Computed values

- orthorhombic Li2(OH)I in Pnma: r2SCAN+rVV10 theoretical band-gap energy 4.96 eV